With r²SCAN, we obtain for PdZnMgO4 (Imma) (absolute temperature 600 K) a grain-interior phonon thermal conductivity parallel to a at 100 nm grain size of 6.9 W/(m K), a κ_L along b in a single 100 nm grain of 8.2 W/(m K) and a κ_L ∥ c (within one 100 nm grain) of 5.4 W/(m K).